Computed values

IrRh₃ (Pm3̄m) by DFT (PBEsol) => polycrystalline P-wave velocity 6.155 km/s, shear sound speed (polycrystalline) 3.550 km/s, θD from elastic constants 491.4 K
zinc blende indium phosphide, pressurized to 4 GPa by DFT-LDA => electron effective mass m* 0.07 m_e; vs lab value: InP (F-43m) at ambient pressure: electron mass = 0.075 m_e (300 K)
Ca2(BH4)3H (Pm) by DFT (PBE) => mean atomic volume 10 A^3/atom
Cl₂INa₃ (P3̄m1), under biaxial strain of +2.4% in the (0001) plane by HSE06@PBE => calculated min. direct gap 3.980 eV
H₆LiN₃Sn (P2₁/c) by r2SCAN+rVV10 => mean atomic volume 11 A^3/atom
CsCuNiF6 (Imma) by DFT (r2SCAN) => E_form -2.3 eV/atom
AsBrCa₂ (R3̄m) by DFT-LDA => reciprocal of the direction-averaged inverse hole effective mass 0.518 m_e
AsCr₂O₆Sb (R3) by r2SCAN+rVV10 => calculated VBM–CBM gap 2.5 eV
Ir₂LaY (Pmmn) by DFT (PBE) => mean atomic volume 23 A^3/atom
alpha-beryllium sulfate, under biaxial strain of -1% in the (001) plane by HSE06@PBE => calculated VBM–CBM gap 9.1 eV
PtO2 (P21/c) by r2SCAN+rVV10 => E_form -0.6 eV/atom; vs lab value: PtO2 (phase not stated): formation enthalpy = -134 kJ/mol, or -0.464 eV/atom (298 K)
Cu₂TaTi (P6̄m2) by DFT (r2SCAN) => lattice constant a 2.744 Å, lattice parameter c 9.067 Å, ρ_calc 9.995 g/cc, mean nearest-neighbour distance 2.744 Å
Co₂Cs₂O₅ (R32) by r2SCAN+U => maximum magnetic moment on an individual atom 2.79 μ_B, saturation magnetisation μ_0M_s 0.00 T, energy by which FM order is favored over the best competing order -446.6 meV per magnetic atom
Tc3Fe (P63/mmc) by DFT (r2SCAN) => ρ_calc 10.72 g/cc, E_hull (compound itself excluded from the hull) 66 meV atom⁻¹, cohesion energy 5.80 eV/atom, D(EF) 0.85 per eV per atom
NaPo (P6₃/mmc) by r2SCAN+rVV10 => calculated VBM–CBM gap 0.0 eV
Li₅Zn₂ (R3̄m) by DFT (r2SCAN) => mean atomic volume 16 A^3/atom
2H-silver, +3% strain along the [11̄00] axis, no transverse cell relaxation by EAM (force field) => lowest zone-center optical phonon frequency (negative if imaginary) 73.91 1/cm
Co₂La (I4₁/amd) by DFT (r2SCAN) => mean atomic volume 19 A^3/atom
inverse spinel magnesium orthotitanate (Imma) by DFT (r2SCAN) => maximum directional lattice thermal conductivity at room temperature from the Boltzmann transport equation with r2SCAN 8.69 W/(m·K), phonon mean free path at 50% cumulative lattice thermal conductivity at room temperature (BTE, r2SCAN) 9.9 nm, κL (avg., isotopically pure, 300 K, r2SCAN-BTE) 5.16 W/(m·K), r2SCAN BTE 4ph share of heat-carrying phonon scattering at room temperature 22 %
thiospinel CoNi₂S₄ (Fd3̄m) by DFT (PBE) => ρ_calc 4.89 g/cc, E_hull (compound itself excluded from the hull) 51 meV atom⁻¹, cohesion energy 4.22 eV/atom, D(EF) 0.49 per eV per atom
AgBa₂F₂P (P6₃/mmc) by BEEF-vdW => mean atomic volume 24 A^3/atom
YNi4P2 (P42/mnm) by DFT (r2SCAN) => mean atomic volume 13 A^3/atom
LaPb₂Sn (P4/mmm) by DFT (PBE) => E_form -0.5 eV/atom
AgCu₄Zr (F4̄3m) by DFT (r2SCAN) => ρ_calc 9.03 g/cc, E_hull (compound itself excluded from the hull) -29 meV atom⁻¹, cohesion energy 4.18 eV/atom, D(EF) 0.61 per eV per atom